Compound & Space group & System & Method & Remark & Result \\
\hline
monoclinic AuNb$_{2}$Se$_{6}$ & No. 12 & - & r2SCAN+rVV10 & - & interband part of Im ε(ω) at a photon energy of 0.5 eV 16; interband part of Im ε(ω) at a photon energy of 0.75 eV 13; interband part of Im ε(ω) at a photon energy of 1 eV 11; interband part of Im ε(ω) at a photon energy of 1.25 eV 7.3; interband part of Im ε(ω) at a photon energy of 1.5 eV 5.9; interband part of Im ε(ω) at a photon energy of 2 eV 9.3 \\
CaCu3Ga2Ta2O12 & Pn-3 & at 600 K & r²SCAN & - & frequency at 50% cumulative lattice thermal conductivity for 100 nm grains 73 1/cm; frequency at 90% cumulative lattice thermal conductivity for 100 nm grains 241 1/cm \\
triclinic Ag$_{5}$Cl$_{2}$F$_{5}$ & No. 2 & - & r²SCAN & - & shortest Ag–F bond length 2.16 Å; shortest Ag–Cl bond length 2.44 Å \\
triclinic C$_{26}$H$_{22}$MnN$_{12}$ & No. 2 & - & r2SCAN+rVV10 & - & volume dependence of the magnetic moment, ∂ln m/∂ln V -0.02; B 12.9 GPa \\
Sr6ScAl(BO3)6 & R-3 & Mg on Sc's site & r2SCAN with HSE06 band edges & further charges may be stable & full width at half maximum of the emission band at 300 K for electron capture at charge 0 0.81 eV \\
Rb3UCl7 & No. 8 & - & r2SCAN+U & - & magnetization 0.061 T \\
50HfO$_{2}$·31ZrO$_{2}$·19SiO$_{2}$ glass & - & - & r2SCAN+rVV10 & a learned potential made the glass & high-frequency dielectric constant 4.07; static dielectric constant κ 18.0 \\
orthorhombic ZrCoSi & No. 62 & - & r²SCAN & - & Zr a-axis RMS displacement at 298 K 0.060 Å; rms displacement u$_{rms}$ of Zr along [010] at T = 298 K 0.065 Å; u$_{rms}$ of Zr along c at 298 K 0.062 Å; Co a-axis RMS displacement at 298 K 0.070 Å; rms displacement u$_{rms}$ of Co along [010] at T = 298 K 0.063 Å; u$_{rms}$ of Co along c at 298 K 0.066 Å \\
VSn & P6/mmm & - & r²SCAN & - & shortest V–Sn bond length 2.76 Å; NN V–V separation 2.76 Å \\
trigonal ZrGe$_{2}$O$_{6}$ & No. 162 & +4.5% shear, axes [11$\bar{2}$0] and [0001] & r²SCAN & - & lowest zone-centre optic mode frequency (negative when imaginary) 174.1 1/cm; average high-frequency dielectric constant 4.279; zero-frequency electronic refractive index (directional average) 2.068 \\
orthorhombic Sc$_{6}$Zn$_{2}$Al & No. 71 & - & r²SCAN & - & formation energy per atom -0.3 eV per atom \\
amorphous Y0.8Si0.2O1.6 on monolayer WS2 & - & - & dielectric-dependent PBE0 & a learned potential made the glass; this method failed its lab check & calculated E$_{g}$,ins 6.271 eV \\
rhombohedral ordered Sc$_{0.6}$Al$_{0.4}$N & No. 166 & - & optB88-vdW & doubtful: it includes the strain energy of another functional's geometry & formation energy per atom -1.8 eV per atom \\
La6RhAg2C & P21/c & - & r²SCAN & - & mean Bader basin volume V$_{Bader}$ of La 27.6 Å^3; mean Bader basin volume V$_{Bader}$ of Rh 30.6 Å^3; mean Bader basin volume V$_{Bader}$ of Ag 38.5 Å^3; mean Bader basin volume V$_{Bader}$ of C 19.0 Å^3 \\
hexagonal CsRb$_{4}$KSb$_{2}$ & No. 187 & - & r2SCAN+rVV10 & - & in-plane (ab) electron effective mass 0.21 m_0; m$_{e}$* along c 0.14 m_0 \\
LiLu2NbO6 & R3 & - & GGA-PBEsol & doubtful & m$_{e}$* 2.67 m_0 \\
tetragonal ordered PbTe$_{0.8}$Se$_{0.2}$ & No. 139 & - & r2SCAN + SOC & - & r2SCAN gap with SOC 0.00 eV \\
orthorhombic MgTe$_{2}$F$_{10}$ & No. 72 & - & r2SCAN + SOC & - & valence-band spin splitting 0.00 meV; k-linear spin-splitting coefficient of the valence band 0.00 eV Å; spin-orbit-induced spin splitting in the conduction band 0.00 meV; SOC-induced spin-splitting parameter α (conduction band) 0.00 eV Å \\
tetragonal C$_{24}$H$_{20}$N$_{4}$ & No. 121 & - & r2SCAN+rVV10 & - & E$_{hull}$ 202 meV per atom; atomisation energy per atom 5.20 eV per atom; mass per unit volume 1.38 g/cc \\
tetragonal Ba$_{3}$Bi$_{2}$O$_{6}$ & No. 139 & - & r²SCAN & - & cell volume per atom 19 Å³ per atom \\
tetragonal TiNbMoSi & No. 99 & - & GGA-PBEsol & - & compression modulus 193 GPa \\
monoclinic La$_{2}$RhGe$_{2}$ & No. 12 & - & r²SCAN & - & CIELAB lightness 74; CIE a* -2; CIELAB b* 0.00; CIELAB chroma C* 2 \\
triclinic Sr$_{3}$YCr$_{2}$O$_{8}$ & No. 1 & - & r2SCAN+U & - & E$_{hull}$ 15 meV per atom; mass per unit volume 5.40 g/cc \\
triclinic AgPbF$_{6}$ & No. 2 & - & r²SCAN & - & net magnetization 0.0 μB per atom \\